Computed values

| Compound | Symmetry | Theory | Remark | Magnetic moment [μB/formula unit] |
|---|---|---|---|---|
| Ca8TeS7 | Fm-3m | r2SCAN | - | 0.00 |
| AgGaSeS | Cc | r²SCAN+rVV10 | - | 0.00 |
| ReNi | Pm-3m | r2SCAN | - | 0.00 |
| FeIr7 | Fm-3m | r²SCAN+SOC | not the ground state | 4.43 |
| DyReB2 | Pnma | PBE | 4f moments left out | 0.00 |
| BiZnO3 | R3 | r2SCAN | - | 0.00 |
| CoCu3Be8 | R3m | r2SCAN | - | 0.00 |
| Zr2VTe6 | C2/m | LDA | other calculations of this phase find no net moment | 1.48 |
| Rh3S4 | C2/m | r2SCAN | - | 0.00 |
| RbTc2O3F3 | Fdd2 | r²SCAN+rVV10 | - | 0.00 |
| NdZnGa3 | I-4m2 | r2SCAN | 4f moments left out | 0.00 |
| Fe3Co4Si | I4/mmm | PBEsol | - | 13.64 |